crystal; space group; theory; result
Ta2Nb4W; P-1; r²SCAN; "PDOS(EF) of tantalum 5d orbitals per eV per atom of Ta 1.07; PDOS(EF) of niobium 4d orbitals per eV per atom of Nb 1.00; PDOS(EF) of tungsten 5d orbitals per eV per atom of W 0.66"
Y5ScRh6; Cmmm, #65; r²SCAN; "PDOS(EF) of yttrium 4d orbitals per eV per atom of Y 0.27; PDOS(EF) of scandium 3d orbitals per eV per atom of Sc 0.29; PDOS(EF) of rhodium 4d orbitals per eV per atom of Rh 0.38"